First-principles data

formula & symmetry & system & theory & result \\
\hline
TcP₂O₇ & #205 & - & r2SCAN meta-GGA & mean atomic volume 14 Å3/atom \\
YbPt2 & Fd-3m & - & r2SCAN meta-GGA & mass density 16.93 g cm⁻³; energy relative to the most stable decomposition products -122 meV/atom; atomization energy per atom 5.59 eV atom⁻¹; total DOS at the Fermi energy 1.18 per eV per atom \\
Cs₂Sr₂BiAs (cesium strontium bismuth arsenide) & #99 & - & r2SCAN+rVV10 & mass density 4.49 g cm⁻³; energy relative to the most stable decomposition products 19 meV/atom; atomization energy per atom 2.79 eV atom⁻¹ \\
Na3Li4Cu2Cl11 & P-1 & compare: mixture & DFT (PBEsol) & volume calculated with the PBEsol functional 21.28 Å3/atom; formation energy calculated with the PBEsol functional -1.437 eV atom⁻¹; largest atomic magnetic moment calculated with the PBEsol functional 0.47 Bohr magnetons \\
CsSrCl3 & Cmcm & start: r²SCAN & GW (G₀W₀@r2SCAN) & calculated band-gap energy 8.5 eV \\
delafossite YCuO₂ & #166 & +1% uniaxial strain along [0001] & DFT (PBEsol) & lowest zone-centre optic mode frequency (negative when imaginary) 123.9 cm⁻¹; average ε_∞ 5.020; n_∞ (orientational average) 2.240; refractive index difference n_e − n_o -0.129 \\
Rb6CdBr8F32 & P222 & - & r2SCAN+rVV10 & mass density 3.63 g cm⁻³; energy relative to the most stable decomposition products 21 meV/atom; atomization energy per atom 2.66 eV atom⁻¹ \\
Cs₂AgRhF₆ (cesium silver rhodium fluoride) & #225 & - & HSE06 hybrid DFT & calculated direct band gap 3.84 eV \\